Crystal	Space group	System	Method	Energy gap E<sub>g</sub> of the r²SCAN calculation used as input to G₀W₀ [eV]
F12 K1 Mn4	No. 148	start: r²SCAN	DFT (r2SCAN)	0.63